Computed values

Calculations on PdAu3Ga6 in P3m1 with DFT (r2SCAN) yield a cell volume V of 183.3 Å³ and a number of atoms in the cell of 10.
With DFT-PBE, we obtain for ZrHg$_3$ in Pm-3m a cell volume V (4 atoms) of 87.92 Å³.
With r2SCAN+D3(BJ), we obtain for ZrTe2 in P63mc a cell volume V of 189.0 Å³, a number of atoms in the cell of 6 and a volume per atom of 31.50 Å³.
With PBE+U, we obtain for alpha-NiMoO$_4$ a cell volume V (Z = 8) of 606.7 Å³.